DFT results

compound  space group  case  theory  result
Mg2Rh3Ge  P-3m1  -  DFT (r2SCAN)  reflectivity at 450 nm 51 %; reflectivity at 550 nm 50 %; reflectivity at 633 nm 52 %; reflectivity at 650 nm 53 %
FeAm3O6  Cmc21  -  r2SCAN+U  convex hull distance ΔE_hull 7 meV per atom; density 10.12 g cm⁻³; DFT+SOC formation energy -2.983 eV atom⁻¹
Ca2Zr7O16  R-3  -  DFT (r2SCAN)  aa component of the lattice thermal conductivity tensor at 300 K (BTE with r2SCAN force constants) 4.72 W/mK; BTE-calculated b-direction phonon thermal conductivity κ_ph at 300 K in r2SCAN 4.72 W/mK; lattice thermal conductivity along the c axis at 300 K (BTE, r2SCAN) 4.53 W/mK; phonon mean free path at which the normalized cumulative κ_L reaches 0.5 (BTE with r2SCAN, T = 300 K) 30.8 nm; isotopically pure average lattice thermal conductivity at 300 K (r2SCAN, BTE) 4.67 W/mK; r2SCAN BTE 4ph share of heat-carrying phonon scattering at T = 300 K 5.9 %
AgC2N3  P3121  -  r2SCAN+rVV10  average vibrational frequency of the silver atoms 87 cm⁻¹; average vibrational frequency of the carbon atoms 843 cm⁻¹; average vibrational frequency of the nitrogen atoms 587 cm⁻¹
Mn in the Ag matrix (T = 850 K)  -  -  DFT (r2SCAN)  Gibbs free energy of grain boundary segregation -0.027 eV; strongest segregation energy -0.025 eV; solute misfit volume -1.14 Å^3
CaNiGa2  Cmcm  -  DFT (r2SCAN)  root-mean-square displacement of calcium atoms along a at 298 K 0.103 Å; root mean square displacement (RMSD) of Ca along the crystallographic b axis at 298 K 0.092 Å; Ca c-axis RMS displacement at 298 K 0.099 Å; root-mean-square displacement of nickel atoms along a at 298 K 0.079 Å; root mean square displacement (RMSD) of Ni along the crystallographic b axis at 298 K 0.093 Å; Ni c-axis RMS displacement at 298 K 0.086 Å
Mg5Ni  Pmma  -  DFT (r2SCAN)  absorption cross section per unit volume of a small sphere in water from 400 to 700 nm 9.9 μm²/μm³; absorption cross section per unit volume of a small sphere in water from 700 to 1350 nm 2.9 μm²/μm³
AuC2N3  Cmcm  -1.2% biaxial strain in the (001) plane  evGW@r2SCAN  calculated electronic band gap 4.55 eV